crystal	symmetry	method	remark	m_h* (harmonic average over directions) [m_0]
C3H5N9	P-1	r2SCAN+D3(BJ)-ATM	-	5.486
ZrSnS4	C2/m	LDA	doubtful: differences from other cells or methods may come from unequal k-meshes, smearings or other settings	0.622